At the MS0 level, Rb2SnMg2Te4 in C2/m shows a unit-cell volume (18 atoms) of 661.8 Å³ and a volume per atom of 36.77 Å³.

According to vdW-DF3-opt2, TlInP2Se6 in P-1 has a unit-cell volume (Z = 2) of 525.6 Å³.

At the DFT (LDA) level, beta-W shows a unit-cell volume of 124.7 Å³ and a number of atoms in the cell of 8.

At the r2SCAN+rVV10 level, SrNdAlO4 in I4mm shows a unit-cell volume (Z = 2) of 171.4 Å³.

At the DFT-r2SCAN level, CdZn₄O₅ in I4̄m2, no. 119 shows a unit-cell volume of 251.7 Å³ and a number of formula units Z of 2.

At the DFT-r2SCAN level, Hf2AlN in Immm shows a unit-cell volume (8 atoms) of 125.7 Å³ and a volume per atom of 15.71 Å³.

At the vdW-DF2 level, SrPd₃B in Imma, no. 74 shows a unit-cell volume of 403.4 Å³ and a number of formula units Z of 4.

According to MACE-MPA-0 (machine-learned potential), La₂FeTiS₆ in Fm3̄m, no. 225 has a unit-cell volume of 818.0 Å³ and a number of formula units Z of 4.

At the PET-OMat-S (machine-learned potential) level, GeSn₃O₈ in Cmmm, no. 65 shows a unit-cell volume (24 atoms) of 285.2 Å³.

According to DFT-HSE06, ZrVF6 in Fm-3m has a unit-cell volume (Z = 4) of 544.0 Å³.

At the DFT-PBEsol level, Pb₆Se₃TeS₂ in P2, no. 3 shows a unit-cell volume of 340.4 Å³ and a number of formula units Z of 1.

According to PBE+U, Na2MnTiF8 in I-4 has a unit-cell volume (Z = 2) of 312.2 Å³.

According to DFT-r2SCAN, AuCu4Mg3Zn in Fmm2 has a unit-cell volume (Z = 4) of 529.1 Å³.

According to vdW-DF2, LiAgGa₂S₄ in I4̄2m, no. 121 has a unit-cell volume (Z = 2) of 360.2 Å³ and a volume per atom of 22.51 Å³.

At the DFT-PBEsol level, Ru7Ni3 in C2/m shows a unit-cell volume of 251.0 Å³ and a number of atoms in the cell of 20.

At the rev-vdW-DF2 level, NaSbN₂ in R3m, no. 160 shows a unit-cell volume (hexagonal axes, 12 atoms) of 156.2 Å³.

At the DFT-r2SCAN level, Ag(BF₄)F in C2/c, no. 15 shows a unit-cell volume (28 atoms) of 404.6 Å³.

At the PET-MAD-S 1.6 (machine-learned potential) level, MgY₂GeS₆ in P6̄m2, no. 187 shows a unit-cell volume (Z = 1) of 235.1 Å³.

According to PET-OMat-S (machine-learned potential), SrNiSb₂O₆ in R3, no. 146 has a unit-cell volume (hexagonal axes, 30 atoms) of 446.5 Å³.

According to GFN1-xTB (tight binding), CuPt-ordered In₂PAs in R3m, no. 160 has a unit-cell volume (hexagonal axes) of 326.9 Å³ and a number of formula units Z of 3.

At the DFT-HSE06 level, C15 GdFe₂ in Fd3̄m, no. 227 shows a unit-cell volume of 428.9 Å³ and a number of formula units Z of 8.

According to PET-OMat-S (machine-learned potential), NiRh₂Al₅ in Pmm2, no. 25 has a unit-cell volume of 113.5 Å³ and a number of atoms in the cell of 8.

At the r2SCAN+rVV10 level, MoPt₂Se₅Te in Cm, no. 8 shows a unit-cell volume of 417.5 Å³ and a number of formula units Z of 2.

According to DFT-r2SCAN, Co₂NbSi₂ in Fmmm, no. 69 has a unit-cell volume of 251.4 Å³, a number of atoms in the cell of 20 and a volume per atom of 12.57 Å³.